At the GGA-PBEsol level, Al1 In2 Lu1 S6 (R3, rhombohedral) shows a min. optical phonon freq. at Γ (imag. as negative) of 70.29 cm⁻¹, an orientationally averaged electronic relative permittivity ε_r,∞ of 8.235, a directionally averaged long-wavelength refractive index of 2.870 and an extraordinary minus ordinary refractive index of -0.044.
According to MACE-MPA-0 (machine-learned potential), Ca2 O1 Sc6 (Fm-3m, cubic) has a min. optical phonon freq. at Γ (imag. as negative) of 97.05 cm⁻¹.